DFT (r2SCAN) gives ScIr5Al4 (space group P4/mmm, no. 123) a Re εr at 633 nm wavelength of 2.2 and an ε2 at 633 nm of 11.